Computed values

Formula & Symmetry & Method & Remark & Volume [Å³ per atom] \\
\hline
BaSrAg & I4mm & r²SCAN & - & 41 \\
Ga6NPAs4 & Pm & MACE-MPA-0 (machine-learned potential) & - & 21 \\
Sc5Tl3 & P4/mmm & MACE-MPA-0 (machine-learned potential) & doubtful: it relaxed to a cell whose proportions differ from the given one's by over 8% & 24 \\
InGaTe3 & Cmc21 & PET-MAD-S 1.6+D3(BJ) (machine-learned potential) & - & 32 \\